Simulation summary

film of WP2 (010) (Cmc21) on ZrS3 (001) (P21/m) by r²SCAN+rVV10 → shortest film–substrate distance 3.31 Å, dipole-induced potential shift at the interface 0.05 eV
film of Pt5Se4 (001) (P21/c) on Na2Se (110) (Fm-3m) by r²SCAN+rVV10 → shortest film–substrate distance 2.56 Å, dipole-induced potential shift at the interface 1.80 eV